Hf₉Ni₁₁ (I4/m, tetragonal), P = 4 GPa by PET-OMAD-S (machine-learned potential) => cell volume per atom 14.8 A^3/atom
ScZrW₄ (F4̄3m, cubic) by vdW-DF3-opt2 => cell volume per atom 18.3 A^3/atom
ZnNi2TeO6 (Pnnm) by r2SCAN+U => cell volume per atom 10.9 A^3/atom
MnPtNi2 (C2/m) by SOGGA => cell volume per atom 12.0 A^3/atom
ScFeNiP₂ (I4̄m2, tetragonal) by r2SCAN meta-GGA => cell volume per atom 13.0 A^3/atom
WAs₂Te₂ (P3m1, trigonal) by r2SCAN+rVV10 => cell volume per atom 27.2 A^3/atom
AuCdAlTe₃ (Cm, monoclinic) by MACE-MPA-0 (machine-learned potential) => cell volume per atom 32.9 A^3/atom
LaRu2Sb2 (I4/mmm) by r2SCAN meta-GGA => cell volume per atom 22.0 A^3/atom